First-principles data

CaAgGa2Ge (space group I4mm) by DFT-r2SCAN → cell volume V (Z = 2) 202.6 Å³
TaNbP2 (space group Imm2) by DFT-r2SCAN → cell volume V 126.7 Å³, number of formula units Z 2
NbPd2Al (space group P4/mmm) by DFT-PBEsol → cell volume V 59.35 Å³, number of atoms in the cell 4
V4Zr (space group I4/m) by DFT-PBEsol → cell volume V 147.8 Å³, number of atoms in the cell 10, volume per atom 14.78 Å³
Cs3W2Si2N8 (space group I-42d) by DFT-r2SCAN → cell volume V 1120 Å³, number of atoms in the cell 60
Zr3CrIn2C2 (space group P3m1) by DFT-r2SCAN → cell volume V (Z = 1) 137.6 Å³, volume per atom 17.20 Å³
TiBiAl2O6 (space group R3) by DFT-PBE → cell volume V (hexagonal axes) 319.1 Å³, number of formula units Z 3
Ca4SnGeP4 (space group Cm) by DFT-PBEsol → cell volume V 455.2 Å³, number of formula units Z 2
CuHf2As3 (space group P-4m2) by DFT-PBEsol → cell volume V (6 atoms) 105.1 Å³
Ti2Al (space group I4/mmm) by r²SCANh → cell volume V (6 atoms) 98.76 Å³
AsTeI (space group R3m) by HSE06+D3 → cell volume V (hexagonal axes) 268.9 Å³, number of formula units Z 3, volume per atom 29.88 Å³
ScI2Cl (space group C2/m) by r²SCAN+rVV10 → cell volume V (Z = 4) 567.7 Å³